DFT results

| formula | theory | remark | result |
|---|---|---|---|
| Cmce KO(110) covered by P4₂/mnm SnO₂(100) | r²SCAN+rVV10 | - | interface separation energy 0.718 J/m2; smallest cross-interface atomic separation 2.69 angstrom; interface dipole Δ 3.06 eV |
| Al3Sc(111) on SiC(110) (zinc blende structure) | r²SCAN+rVV10 | this method failed its lab check | work of interfacial separation per unit area 2.63 J/m2; adhesion energy W_ad (capped at twice the metal's surface energy) 2.63 J/m2; Young's contact angle 41 ° |
| Fd-3m Bi2Ru2O7(111) on P-3m1 TiTe2(0001) | r²SCAN+rVV10 | - | interface separation energy 0.74 J/m2; smallest cross-interface atomic separation 2.88 angstrom; work function difference (film minus the substrate) -1.21 eV |
| P2₁2₁2₁ BaGeO₃(001) covered by Pbam PbZrO₃(011) | r²SCAN+rVV10 | - | interface separation energy 1.07 J/m2; smallest cross-interface atomic separation 2.01 angstrom; interface dipole Δ 0.91 eV |
| I4̄2d MgGeAs₂(100) covered by Cm InGa₃N₄(010) [wurtzite (11-20)] | r²SCAN+rVV10 | - | interface separation energy 1.47 J/m2; smallest cross-interface atomic separation 1.88 angstrom; interface dipole Δ 0.62 eV |
| Mo(110) on MgSiN2(100) (β-NaFeO2 structure) | r²SCAN+rVV10 | this method failed its lab check | work of interfacial separation per unit area 2.54 J/m2; adhesion energy W_ad (capped at twice the metal's surface energy) 2.54 J/m2; Young's contact angle 104 ° |
| Fm-3m Co2FeGa(111) on P-3m1 SrMg2Sb2(0001) | r²SCAN+rVV10 | this method failed a lab check: work of separation | interface separation energy 2.26 J/m2 |
| P6₄22 TaSi₂(101̄0) covered by Pbam Y₄C₅(010) | r²SCAN+rVV10 | - | interface separation energy 3.28 J/m2; smallest cross-interface atomic separation 1.89 angstrom; work function difference (film minus the substrate) -0.98 eV |